crystal  symmetry  functional  unit cell volume (Z = 1) [Å³]  volume per atom [Å³]
AgCuSn4  #123  r²SCAN  143.2  23.86